Cu4SrBa (No. 191) / DFT (r2SCAN) / calculated density: 5.72 g/cm^3 / E_hull (compound itself excluded from the hull): 46 meV/atom / cohesive energy of the solid: 3.24 eV per atom / total density of states (TDOS) at E_F: 0.45 per eV per atom
ErNaCl4 (No. 13) / DFT (r2SCAN) / calculated density: 3.42 g/cm^3 / E_hull (compound itself excluded from the hull): -3 meV/atom
BeKAs (No. 187) / DFT (r2SCAN) / calculated density: 3.01 g/cm^3 / cohesive energy of the solid: 3.04 eV per atom
AgCs2SbF6 (No. 129), spin polarization neglected / r²SCAN+rVV10 / calculated density: 5.12 g/cm^3 / cohesive energy of the solid: 3.76 eV per atom
RuRh8 (Immm), no spin / DFT (r2SCAN) / calculated density: 12.46 g/cm^3 / cohesive energy of the solid: 5.52 eV per atom / total density of states (TDOS) at E_F: 1.053 per eV per atom
NaBrO3 (No. 198) / DFT (r2SCAN) / calculated density: 3.38 g/cm^3 / E_hull (compound itself excluded from the hull): 127 meV/atom / cohesive energy of the solid: 2.80 eV per atom [experimental value: density = 3.34 g/cm³ (cubic)]
Li2SrSnS4 (I-42m) / DFT (r2SCAN) / calculated density: 3.23 g/cm^3 / cohesive energy of the solid: 3.93 eV per atom [experimental value: density = 3.296 g/cm³ (tetragonal, calculated from X-ray cell)]
HgTl2Br4 (No. 4) / r²SCAN+rVV10 / calculated density: 6.52 g/cm^3 / E_hull (compound itself excluded from the hull): 36 meV/atom / cohesive energy of the solid: 2.39 eV per atom
VTl3O4 (No. 160) / DFT (r2SCAN) / calculated density: 7.67 g/cm^3 / cohesive energy of the solid: 4.46 eV per atom
AlGa2P3 (No. 119) / DFT (PBEsol) / calculated density: 3.550 g/cm^3 / mean distance to the closest neighbouring atom: 2.358 Å / lattice parameter along the a axis: 3.856 Å / c: 16.32 Å / ⟨d_NN⟩ (P site, 4-fold coordination): 2.359 Å
Tc (No. 194), spin polarization neglected / DFT (r2SCAN) / calculated density: 11.44 g/cm^3 / cohesive energy of the solid: 6.26 eV per atom / total density of states (TDOS) at E_F: 0.788 per eV per atom [experimental value: Tc (hcp, P63/mmc): cohesive energy = 7.13 eV per atom; Tc (hexagonal, P63/mmc): density = 11.5 g/cm³ (293.15 K)]
CrTiF5 (C2/c) / DFT (r2SCAN) / calculated density: 3.35 g/cm^3 / E_hull (compound itself excluded from the hull): 35 meV/atom / cohesive energy of the solid: 5.03 eV per atom
Co2BaO4 (No. 40) / r²SCAN+U / calculated density: 4.85 g/cm^3
AlAgLi2 (No. 216) / DFT (PBE) / calculated density: 3.94 g/cm^3 / E_hull (compound itself excluded from the hull): -39 meV/atom / cohesive energy of the solid: 2.55 eV per atom / total density of states (TDOS) at E_F: 0.33 per eV per atom
CoMnSe2 (Cm) / DFT (r2SCAN) / calculated density: 5.45 g/cm^3 / E_hull (compound itself excluded from the hull): 64 meV/atom / cohesive energy of the solid: 3.81 eV per atom / total density of states (TDOS) at E_F: 0.20 per eV per atom
GaIr3CaGe (No. 187) / DFT (r2SCAN) / calculated density: 12.20 g/cm^3 / cohesive energy of the solid: 5.58 eV per atom / total density of states (TDOS) at E_F: 0.48 per eV per atom
Bi2Ge2PoTe4 (No. 156) / r²SCAN+D4 / calculated density: 7.34 g/cm^3
NbTiSi (No. 139) / DFT (r2SCAN) / calculated density: 5.92 g/cm^3 / E_hull (compound itself excluded from the hull): 66 meV/atom / cohesive energy of the solid: 5.92 eV per atom / total density of states (TDOS) at E_F: 0.59 per eV per atom
LiCoN (Pmma) / DFT (r2SCAN) / calculated density: 4.14 g/cm^3 / E_hull (compound itself excluded from the hull): 88 meV/atom / cohesive energy of the solid: 3.88 eV per atom
CuHoPF (No. 129) / DFT (r2SCAN) / calculated density: 8.07 g/cm^3 / E_hull (compound itself excluded from the hull): 11 meV/atom / total density of states (TDOS) at E_F: 0.01 per eV per atom
PbHf2 (No. 139) / DFT (PBEsol) / calculated density: 13.95 g/cm^3 / total density of states (TDOS) at E_F: 0.80 per eV per atom
PtBaS2 (No. 63) / r²SCAN+rVV10 / calculated density: 6.47 g/cm^3 / E_hull (compound itself excluded from the hull): 76 meV/atom / cohesive energy of the solid: 5.04 eV per atom
LiAl(CN2)2 (Pnnm) / r²SCAN+D4 / calculated density: 2.44 g/cm^3 / E_hull (compound itself excluded from the hull): 15 meV/atom
IrSrP (No. 109) / DFT (r2SCAN) / calculated density: 8.25 g/cm^3 / cohesive energy of the solid: 5.06 eV per atom / total density of states (TDOS) at E_F: 0.49 per eV per atom